First-principles data

TiNbO$_{4}$ (space group I4$_{1}$md, no. 109); r²SCAN+U; θ$_{CW}$ 1.2 K
hexagonal AuSn (0001) deposited on tetragonal KInTe$_{2}$ (100); r²SCAN+rVV10 with HSE06 band edges (remark: this method failed a lab check: a barrier's change between two metals on one substrate); n-type Schottky barrier 0.337 eV; p-type Schottky barrier 1.27 eV
CuZnMo$_{2}$O$_{8}$ (space group P1, no. 1); r²SCAN; elastic modulus c$_{45}$ 1.1 GPa; elastic modulus c$_{46}$ -0.1 GPa; elastic modulus c$_{56}$ 1.3 GPa
Y$_{2}$Ag$_{3}$MgSe$_{6}$ (space group C2/m, no. 12); r²SCAN; occupation n_4d per Ag atom 9.8; E$_{F}$-referenced center of mass of the occupied Ag 4d partial DOS -3.32 eV; occupation n_4d per Y atom 1.8; occupation n_4p per Se atom 4.9; E$_{F}$-referenced center of mass of the occupied Se 4p partial DOS -2.41 eV
ScPdSn (space group P$\bar{6}$2m, no. 189); r²SCAN; σ$_{abs}$/V for a small spherical nanoparticle in water at λ = 400–700 nm 17 μm²/μm³; σ$_{abs}$/V for a small spherical nanoparticle in water at λ = 700–1350 nm 6.8 μm²/μm³
La3Rh2Sn4 (space group C2/m); r²SCAN; reflectivity at 450 nm 44 %; reflectivity at 550 nm 47 %; reflectivity at 633 nm 47 %; reflectivity at 650 nm 47 %
tantalum nitride (100)–ML zirconium disulfide interface; r²SCAN+rVV10 with HSE06 band edges (remark: this method failed a lab check: a barrier's change between two contacts, against spectra); n-type Schottky barrier 0.362 eV; p-type Schottky barrier 1.624 eV
Ir$_{2}$Ga$_{9}$ (space group Pc, no. 7); r²SCAN; bulk modulus B 110 GPa
rubidium hexafluoroscandate (Rb$_{3}$ScF$_{6}$) (space group Fm$\bar{3}$m, no. 225), hole transport; r²SCAN + spin-orbit coupling (remark: The holes are so heavy that they may hop rather than move in bands, which the calculation assumes); S at carrier concentration 1e+18 cm⁻³ and T = 900 K 971 μV/K; S at carrier concentration 1e+19 cm⁻³ and T = 900 K 773 μV/K; S at carrier concentration 1e+20 cm⁻³ and T = 900 K 574 μV/K; S at carrier concentration 1e+21 cm⁻³ and T = 900 K 376 μV/K
RuPtAl$_{2}$ (space group P4/mmm, no. 123), Ni substituting for Pt, 1 in 8; GGA-PBEsol; substitution energy E$_{sub}$ 0.81 eV
film of cubic Ta$_{3}$Al$_{2}$C (100) on cubic scandium oxide (100); r²SCAN+rVV10; minimum interfacial distance 1.90 Å; dipole potential step across the interface 0.57 eV
Nb$_{3}$W$_{5}$ (space group Im$\bar{3}$m, no. 229), on the lattice of V3W5; GGA-PBEsol; lowest optical phonon frequency at Γ (imaginary shown as negative) 165.3 cm-1
hafnium oxysulfide (HfOS) (space group P2$_{1}$3, no. 198), at 300 K; r²SCAN; frequency at which the normalised accumulated lattice thermal conductivity for 100 nm crystallites reaches 50% 76 cm-1; frequency at which the normalised accumulated lattice thermal conductivity for 100 nm crystallites reaches 90% 173 cm-1
TiNi15Sn4 (space group P4/mmm); r²SCAN; imaginary part of the interband dielectric function at 3 eV 11; imaginary part of the interband dielectric function at 5 eV 7.7
BaIr$_{2}$Zn$_{3}$ (space group Cmcm, no. 63); r²SCAN; σ$_{abs}$/V for a small spherical nanoparticle in water at λ = 400–700 nm 25 μm²/μm³; σ$_{abs}$/V for a small spherical nanoparticle in water at λ = 700–1350 nm 5.6 μm²/μm³
KSr$_{2}$Nb$_{3}$O$_{9}$ (space group P$\bar{3}$m1, no. 164); r²SCAN; real part of the dielectric constant at a wavelength of 633 nm -0.31; ε$_{2}$ at 633 nm 0.23
BaCa$_{2}$CdBr$_{8}$ (space group P2/m, no. 10); r²SCAN+rVV10; formation enthalpy -1.98 eV per atom
Ba$_{3}$NbO$_{6}$ (space group P1, no. 1); r²SCAN and HSE06 (remark: signs depend on the cell's orientation); piezoelectric matrix element e$_{31}$ (stress-charge form) 0.04 C/m2; piezoelectric matrix element e$_{32}$ (stress-charge form) -0.12 C/m2; piezoelectric matrix element e$_{33}$ (stress-charge form) -0.17 C/m2; piezoelectric matrix element e$_{34}$ (stress-charge form) -0.15 C/m2; piezoelectric matrix element e$_{35}$ (stress-charge form) 0.05 C/m2; piezoelectric matrix element e$_{36}$ (stress-charge form) 0.06 C/m2
Ca$_{2}$Au$_{5}$Si$_{2}$ (space group P4/mmm, no. 123); r²SCAN; reflectivity at 450 nm 59 %; reflectivity at 550 nm 60 %; reflectivity at 633 nm 60 %; reflectivity at 650 nm 60 %
C$_{9}$H$_{14}$N$_{2}$O$_{2}$S$_{2}$ (space group P$\bar{1}$, no. 2); HSE; calculated smallest direct gap 3.62 eV; bandgap calculated with spin–orbit coupling (SOC) 3.60 eV
C8H10ClN3O2 (space group P-1); r²SCAN+rVV10; hull distance 186 meV per atom; cohesive energy 4.76 eV per atom; volumetric mass density 1.57 g/cc
BaPdZnGe$_{2}$ (space group I$\bar{4}$m2, no. 119); r²SCAN; barium 5d density of states at the Fermi energy per eV per barium atom 0.38; palladium 4d density of states at the Fermi energy per eV per palladium atom 0.27; zinc 3d density of states at the Fermi energy per eV per zinc atom 0.014; germanium 4s density of states at the Fermi energy per eV per germanium atom 0.041; germanium 4p density of states at the Fermi energy per eV per germanium atom 0.44
V$_{4}$InGeC$_{2}$ (space group P$\bar{6}$m2, no. 187); r²SCAN; calculated band gap 0.00 eV
RbPbTaS$_{4}$ (space group P2$_{1}$/m, no. 11); r²SCAN+rVV10; effective hole mass along a direction tilted 10° from the normal to the b–c plane 1.0 m0; m$_{h}$* along b 1.1 m0; hole effective mass at 10° from the c axis 2.4 m0
Cd$_{3}$S$_{2}$Te (space group Cm, no. 8), +4.5% biaxial strain in the (001) plane; HSE; cell volume per atom 30.1 Å³/atom
ScTi$_{5}$ (space group P$\bar{6}$2m, no. 189); HSE; cell volume per atom 18.2 Å³/atom
Zr5TiSi4 (space group P4/m); LDA; cell volume per atom 17.4 Å³/atom
SrSc$_{4}$O$_{6}$ (space group C2/m, no. 12); r²SCAN; smallest principal plasma frequency ħω_p 0.17 eV; intermediate-to-maximum principal plasma frequency ratio 0.90; solar absorptance α$_{s}$ (flat surface) 49 %; visible light transmittance of a film 10 nm thick 79 %; localized surface plasmon resonance quality factor −ε$_{1}$/ε$_{2}$ at 633 nm 0.35; R(633 nm) 60 %
Am$_{3}$O$_{3}$S (space group R$\bar{3}$, no. 148); r²SCAN; density of states at the Fermi energy 0.85 per eV per atom
Ag$_{4}$ScF$_{7}$ (space group C2/m, no. 12); r²SCAN (remark: elastically unstable); elastic modulus c$_{44}$ 2.2 GPa; elastic modulus c$_{55}$ 7.1 GPa; elastic modulus c$_{66}$ -32.0 GPa; elastic modulus c$_{15}$ -2.6 GPa; elastic modulus c$_{25}$ -4.6 GPa; elastic modulus c$_{35}$ -12.4 GPa
ScIn$_{5}$Al$_{6}$O$_{18}$ (space group Cm, no. 8), H interstitial; the study of a defect in DD-RSH-CAM (in r²SCAN's lattice); interstitial H donor level below the CBM (DD-RSH-CAM) 0.49 eV; DD-RSH-CAM acceptor ionisation energy of the defect, measured from the valence band edge 5.86 eV; deepest defect level from the nearest band edge (DD-RSH-CAM) 0.49 eV; E$_{f}$(H_i⁺) at the VBM (DD-RSH-CAM, relative to H$_{2}$ gas) -3.74 eV
lithium indium diphosphate (LiInP$_{2}$O$_{7}$) (space group P2$_{1}$, no. 4); r²SCAN; cell volume per atom 12.6 Å³/atom